Ga$_{9}$Co$_{2}$Ca in No. 191; r2SCAN (remark: metallic, and in good metals electrons carry most of the heat); bulk modulus divided by modulus of rigidity: 1.79; longitudinal speed of sound: 4.88 km/s; transverse sound velocity: 2.76 km/s; average sound speed v$_{avg}$: 3.07 km/s; Debye temperature: 357 K; κ$_{L}$,min: 0.88 W/mK
Bi$_{10}$Ca$_{2}$O$_{17}$ in No. 1; r²SCAN+rVV10; bulk modulus divided by modulus of rigidity: 2.79; longitudinal speed of sound: 2.68 km/s; transverse sound velocity: 1.32 km/s; average sound speed v$_{avg}$: 1.48 km/s; Debye temperature: 173 K; κ$_{L}$,min: 0.45 W/mK
Ga$_{3}$Zn$_{4}$AuY$_{2}$ in No. 115; r2SCAN (remark: metallic, and in good metals electrons carry most of the heat); bulk modulus divided by modulus of rigidity: 2.25; longitudinal speed of sound: 4.36 km/s; transverse sound velocity: 2.30 km/s; average sound speed v$_{avg}$: 2.57 km/s; Debye temperature: 291 K; κ$_{L}$,min: 0.72 W/mK
SrZnSe$_{2}$O$_{6}$ in No. 14; r2SCAN; bulk modulus divided by modulus of rigidity: 1.72; longitudinal speed of sound: 3.63 km/s; transverse sound velocity: 2.08 km/s; average sound speed v$_{avg}$: 2.31 km/s; Debye temperature: 274 K; κ$_{L}$,min: 0.69 W/mK
C$_{12}$H$_{12}$Cl$_{4}$N$_{2}$O$_{2}$Pu in No. 2; r²SCAN+rVV10; bulk modulus divided by modulus of rigidity: 2.36; longitudinal speed of sound: 3.40 km/s; transverse sound velocity: 1.77 km/s; average sound speed v$_{avg}$: 1.98 km/s; Debye temperature: 256 K; κ$_{L}$,min: 0.73 W/mK
Al$_{3}$Mn$_{2}$ in No. 139; r2SCAN (remark: metallic, and in good metals electrons carry most of the heat); bulk modulus divided by modulus of rigidity: 1.54; longitudinal speed of sound: 6.74 km/s; transverse sound velocity: 3.97 km/s; average sound speed v$_{avg}$: 4.40 km/s; Debye temperature: 541 K; κ$_{L}$,min: 1.4 W/mK
MgPd7As2Te2 in I4/mmm; r2SCAN (remark: metallic, and in good metals electrons carry most of the heat); bulk modulus divided by modulus of rigidity: 2.83; longitudinal speed of sound: 4.30 km/s; transverse sound velocity: 2.11 km/s; average sound speed v$_{avg}$: 2.37 km/s; Debye temperature: 264 K; κ$_{L}$,min: 0.66 W/mK
MoTaLa$_{2}$N$_{5}$ in No. 4; r2SCAN; bulk modulus divided by modulus of rigidity: 1.50; longitudinal speed of sound: 4.49 km/s; transverse sound velocity: 2.67 km/s; average sound speed v$_{avg}$: 2.96 km/s; Debye temperature: 363 K; κ$_{L}$,min: 0.93 W/mK
C$_{4}$H$_{11}$BBrF$_{4}$N in No. 11; r²SCAN+rVV10; bulk modulus divided by modulus of rigidity: 1.96; longitudinal speed of sound: 3.76 km/s; transverse sound velocity: 2.07 km/s; average sound speed v$_{avg}$: 2.31 km/s; Debye temperature: 331 K; κ$_{L}$,min: 1.0 W/mK
Ca$_{3}$Sr$_{2}$Ba$_{2}$ in No. 2; r2SCAN (remark: metallic, and in good metals electrons carry most of the heat); bulk modulus divided by modulus of rigidity: 1.69; longitudinal speed of sound: 2.92 km/s; transverse sound velocity: 1.68 km/s; average sound speed v$_{avg}$: 1.86 km/s; Debye temperature: 148 K; κ$_{L}$,min: 0.25 W/mK
Gd$_{3}$La$_{5}$O$_{12}$ in No. 1; r2SCAN; bulk modulus divided by modulus of rigidity: 2.69; longitudinal speed of sound: 5.41 km/s; transverse sound velocity: 2.70 km/s; average sound speed v$_{avg}$: 3.03 km/s; Debye temperature: 348 K; κ$_{L}$,min: 0.90 W/mK
CuMgMn$_{3}$O$_{8}$ in Cm; r²SCAN+U; bulk modulus divided by modulus of rigidity: 2.40; longitudinal speed of sound: 6.78 km/s; transverse sound velocity: 3.51 km/s; average sound speed v$_{avg}$: 3.93 km/s; Debye temperature: 530 K; κ$_{L}$,min: 1.6 W/mK
Al$_{7}$Cu$_{2}$Hf$_{3}$ in No. 166; r2SCAN (remark: metallic, and in good metals electrons carry most of the heat); bulk modulus divided by modulus of rigidity: 1.41; longitudinal speed of sound: 5.86 km/s; transverse sound velocity: 3.53 km/s; average sound speed v$_{avg}$: 3.91 km/s; Debye temperature: 461 K; κ$_{L}$,min: 1.1 W/mK
K2Be(SO4)2·2H2O in P21/c; r2SCAN; bulk modulus divided by modulus of rigidity: 2.14; longitudinal speed of sound: 4.65 km/s; transverse sound velocity: 2.50 km/s; average sound speed v$_{avg}$: 2.79 km/s; Debye temperature: 360 K; κ$_{L}$,min: 1.0 W/mK
Zr2FePd9 in P4/mmm; r2SCAN (remark: metallic, and in good metals electrons carry most of the heat); bulk modulus divided by modulus of rigidity: 2.20; longitudinal speed of sound: 5.27 km/s; transverse sound velocity: 2.80 km/s; average sound speed v$_{avg}$: 3.13 km/s; Debye temperature: 374 K; κ$_{L}$,min: 0.97 W/mK
In6TeO12 in R-3; r2SCAN; bulk modulus divided by modulus of rigidity: 2.59; longitudinal speed of sound: 6.01 km/s; transverse sound velocity: 3.03 km/s; average sound speed v$_{avg}$: 3.40 km/s; Debye temperature: 438 K; κ$_{L}$,min: 1.3 W/mK
La2Rh5As2 in P4/mmm; r2SCAN (remark: metallic, and in good metals electrons carry most of the heat); bulk modulus divided by modulus of rigidity: 2.36; longitudinal speed of sound: 4.51 km/s; transverse sound velocity: 2.35 km/s; average sound speed v$_{avg}$: 2.63 km/s; Debye temperature: 296 K; κ$_{L}$,min: 0.74 W/mK
AlZnIrTi in No. 216; r2SCAN; bulk modulus divided by modulus of rigidity: 3.37; longitudinal speed of sound: 5.17 km/s; transverse sound velocity: 2.38 km/s; average sound speed v$_{avg}$: 2.68 km/s; Debye temperature: 329 K; κ$_{L}$,min: 0.94 W/mK
PSe in No. 14; r²SCAN+rVV10; bulk modulus divided by modulus of rigidity: 1.84; longitudinal speed of sound: 2.64 km/s; transverse sound velocity: 1.48 km/s; average sound speed v$_{avg}$: 1.65 km/s; Debye temperature: 165 K; κ$_{L}$,min: 0.35 W/mK
TaRuAs in F-43m; r2SCAN; bulk modulus divided by modulus of rigidity: 2.83; longitudinal speed of sound: 5.18 km/s; transverse sound velocity: 2.54 km/s; average sound speed v$_{avg}$: 2.85 km/s; Debye temperature: 327 K; κ$_{L}$,min: 0.85 W/mK
Al$_{2}$SrSb$_{2}$O$_{7}$ in No. 155; r2SCAN; bulk modulus divided by modulus of rigidity: 2.36; longitudinal speed of sound: 4.88 km/s; transverse sound velocity: 2.54 km/s; average sound speed v$_{avg}$: 2.84 km/s; Debye temperature: 335 K; κ$_{L}$,min: 0.87 W/mK
VRuCl$_{6}$ in No. 157; r²SCAN+U+rVV10; bulk modulus divided by modulus of rigidity: 1.90; longitudinal speed of sound: 3.06 km/s; transverse sound velocity: 1.70 km/s; average sound speed v$_{avg}$: 1.90 km/s; Debye temperature: 198 K; κ$_{L}$,min: 0.44 W/mK
Mn2PtTe6 in P-31m; r²SCAN+rVV10 (remark: metallic, and in good metals electrons carry most of the heat); bulk modulus divided by modulus of rigidity: 2.08; longitudinal speed of sound: 2.87 km/s; transverse sound velocity: 1.55 km/s; average sound speed v$_{avg}$: 1.73 km/s; Debye temperature: 174 K; κ$_{L}$,min: 0.38 W/mK
Sc5PdCu4 in P4/mmm; r2SCAN (remark: metallic, and in good metals electrons carry most of the heat); bulk modulus divided by modulus of rigidity: 2.31; longitudinal speed of sound: 5.29 km/s; transverse sound velocity: 2.77 km/s; average sound speed v$_{avg}$: 3.10 km/s; Debye temperature: 358 K; κ$_{L}$,min: 0.91 W/mK
V$_{2}$GdK$_{2}$RbO$_{8}$ in No. 164; r2SCAN; bulk modulus divided by modulus of rigidity: 1.76; longitudinal speed of sound: 4.73 km/s; transverse sound velocity: 2.69 km/s; average sound speed v$_{avg}$: 2.99 km/s; Debye temperature: 347 K; κ$_{L}$,min: 0.85 W/mK
MnSn in P63/mmc; r2SCAN (remark: metallic, and in good metals electrons carry most of the heat); bulk modulus divided by modulus of rigidity: 2.17; longitudinal speed of sound: 3.92 km/s; transverse sound velocity: 2.09 km/s; average sound speed v$_{avg}$: 2.34 km/s; Debye temperature: 253 K; κ$_{L}$,min: 0.60 W/mK
V$_{3}$NbC$_{2}$As$_{2}$ in No. 156; r2SCAN (remark: metallic, and in good metals electrons carry most of the heat); bulk modulus divided by modulus of rigidity: 1.67; longitudinal speed of sound: 7.41 km/s; transverse sound velocity: 4.27 km/s; average sound speed v$_{avg}$: 4.74 km/s; Debye temperature: 609 K; κ$_{L}$,min: 1.7 W/mK
SnGaIn$_{2}$Ba in No. 44; r2SCAN (remark: metallic, and in good metals electrons carry most of the heat); bulk modulus divided by modulus of rigidity: 2.84; longitudinal speed of sound: 3.14 km/s; transverse sound velocity: 1.54 km/s; average sound speed v$_{avg}$: 1.73 km/s; Debye temperature: 167 K; κ$_{L}$,min: 0.36 W/mK
Ta$_{2}$B in No. 140; r2SCAN (remark: metallic, and in good metals electrons carry most of the heat); bulk modulus divided by modulus of rigidity: 1.35; longitudinal speed of sound: 5.84 km/s; transverse sound velocity: 3.57 km/s; average sound speed v$_{avg}$: 3.94 km/s; Debye temperature: 492 K; κ$_{L}$,min: 1.3 W/mK [measured: Debye temperature 328 K (calorimetric, traces of γ-TaB, low-temperature specific heat)]
CoFeZr$_{6}$ in No. 38; r2SCAN (remark: metallic, and in good metals electrons carry most of the heat); bulk modulus divided by modulus of rigidity: 2.79; longitudinal speed of sound: 4.64 km/s; transverse sound velocity: 2.28 km/s; average sound speed v$_{avg}$: 2.57 km/s; Debye temperature: 281 K; κ$_{L}$,min: 0.69 W/mK
BiTlP$_{2}$S$_{6}$ in No. 4; r2SCAN; bulk modulus divided by modulus of rigidity: 1.87; longitudinal speed of sound: 2.63 km/s; transverse sound velocity: 1.47 km/s; average sound speed v$_{avg}$: 1.64 km/s; Debye temperature: 167 K; κ$_{L}$,min: 0.36 W/mK
AlInMgF$_{6}$ in No. 149; r2SCAN; bulk modulus divided by modulus of rigidity: 2.71; longitudinal speed of sound: 4.40 km/s; transverse sound velocity: 2.19 km/s; average sound speed v$_{avg}$: 2.46 km/s; Debye temperature: 296 K; κ$_{L}$,min: 0.80 W/mK